{"compound": "Nb3Te4S2", "space_group": "C2/m", "method": "r2SCAN+D4", "unit-cell volume [Å³]": 452.2, "number of atoms in the cell": 18}
{"compound": "AlGaIn4Se6", "space_group": "No. 8", "method": "PET-OMAD-S+D3(BJ) (machine-learned potential)", "unit cell volume (Z = 2) [Å³]": 621.7}